Calculated properties

Compound & Symmetry & Functional & Result \\
\hline
Ba$_{2}$SrTi$_{3}$O$_{9}$ & No. 65 & DFT-PBEsol & unit cell volume (30 atoms) 368.9 Å³ \\
Zr$_{2}$Co$_{2}$Cu & No. 15 & hybrid DFT (HSE06) & unit cell volume (20 atoms) 307.5 Å³ \\
AlBP$_{2}$ & No. 115 & DFT (r2SCAN) & unit cell volume 63.54 Å³; number of atoms in the cell 4 \\
Li$_{3}$PSe$_{4}$ & No. 215 & SevenNet-0 (machine-learned potential) & unit cell volume (8 atoms) 251.3 Å³ \\
AgAlSeS & No. 24 & DFT-PBEsol & unit cell volume (Z = 4) 356.3 Å³ \\
CaLa$_{2}$Au & No. 166 & hybrid DFT (HSE06) & unit cell volume (hexagonal axes, Z = 3) 456.0 Å³ \\
Nb$_{3}$CrRu$_{2}$ & No. 123 & DFT (r2SCAN) & unit cell volume (6 atoms) 92.34 Å³ \\
alpha-NaS & - & PBE+D3 & unit cell volume 266.0 Å³; number of atoms in the cell 12 \\